Calculated properties

crystal; space group; functional; remark; magnetic moment per formula unit [μB]
MnGe3SSe3; Pm, no. 6; DFT (PBEsol); another spin order may be lower; 5.00
BiMg2ZnTe5; P3m1, no. 156; rev-vdW-DF2; -; 0.00
A15 Cr3Ge; -; DFT (PBEsol); -; 0.00
Ba9Ca17MnO27; P3m1, no. 156; r2SCAN0; the magnetic order is undecided; 5.00
Tc2ZnSi2; I4/mmm, no. 139; DFT (PBEsol); -; 0.00
WVO4; P-421m; HSEsol; other calculations of this phase find no net moment; 1.00
TiNi15Si4; P4/mmm, no. 123; r2SCAN meta-GGA; -; 0.00
MnBiSe2Br; Pnma, no. 62; r2SCAN+rVV10; not the ground state; 5.0
Sr2ZnS3; Pnma, no. 62; r2SCAN+rVV10; -; 0.00
MnSn2; I4/mcm, no. 140; r2SCAN meta-GGA; other calculations of this phase find no net moment; 3.08
cotunnite (PbCl2); Pnma; r2SCAN+rVV10; -; 0.00
Zr2FeSb2; Pmc21, no. 26; r2SCAN meta-GGA; -; 0.00